When La3CoIn3Sn2 (P-62m) is calculated with r²SCAN, the net magnetic moment is 0.00 μB per formula unit.

We ran r²SCAN on Zr6RuSb2 (P-6) and found that its net magnetic moment is 0.00 μB per formula unit.